Simulation summary

According to r2SCAN, Sc3Sn4B (P-1) has a net moment m per formula unit of 0.00 μB.